DFT results

Q: What does DFT-r2SCAN give for tristrontium aluminate (Sr$_3$Al$_2$O$_6$) [I4/mmm, no. 139]?
A: The surface energy γ of the (001) face with its energetically favored termination is 0.70 J m-2.